Computed values

With r²SCAN + spin-orbit coupling, we obtain for CaAg2PdF6 in C2/m, #12 (remark: The undoped crystal's own electrons and holes change the coefficient by 10 μV/K or more up to 10¹⁸ per cm³ at 900 K, and the second set's often at heavier doping and lower temperature too. Those values hang on the gap, and on giving electrons and holes the same relaxation time. r2SCAN usually makes a gap too narrow. HSE06 gives these bands a gap of 3.35 eV; The holes are so heavy that they may hop rather than move in bands, which the calculation assumes) an electrical conductivity per relaxation time σ/τ of the undoped material at 900 K of 0.00051 ×10¹⁸ per Ω m s. With r²SCAN + spin-orbit coupling, we obtain for Ba2Mg2Sb3 in C2/m (remark: The undoped crystal's own electrons and holes change the coefficient by 10 μV/K or more up to 10¹⁸ per cm³ at 600 K and up to 10¹⁹ at 900 K, and the second set's often at heavier doping and lower temperature too. Those values hang on the gap, and on giving electrons and holes the same relaxation time. r2SCAN usually makes a gap too narrow. HSE06 gives these bands a gap of 0.68 eV) an intrinsic conductivity per unit relaxation time (σ/τ) along the best-conducting principal axis at T = 300 K of 0.00072 ×10¹⁸ per Ω m s, an intrinsic conductivity per unit relaxation time (σ/τ) along the best-conducting principal axis at T = 600 K of 0.16 ×10¹⁸ per Ω m s, an intrinsic conductivity per unit relaxation time (σ/τ) along the best-conducting principal axis at T = 900 K of 1.1 ×10¹⁸ per Ω m s, a second-largest principal value of intrinsic σ/τ at 300 K of 0.00037 ×10¹⁸ per Ω m s, a second-largest principal value of intrinsic σ/τ at 600 K of 0.074 ×10¹⁸ per Ω m s and a second-largest principal value of intrinsic σ/τ at 900 K of 0.46 ×10¹⁸ per Ω m s.